Q: What does r²SCAN+U shifted to the HSE06 gap give for Fe6OF11 [Cm]?
A: The refractive index along the b axis at 589 nm is 1.62, the 589 nm refractive index for polarization 8° off the c-axis is 1.64 and the 589 nm index of refraction with vibration direction approximately normal to (100) is 1.79.

Task: estimate the r2SCAN result for AgCrHfS4 [P2/m].
Answer: splitting between the top valence band and the next same-spin band 0.00 eV

Task: estimate the r2SCAN result for Y2Ir3PdGa4 [P-4m2].
Answer: calculated E_gap 0.00 eV

Q: What does r2SCAN give for CaCoN3 [Pmma]?
A: The ΔHf is -0.38 eV per atom.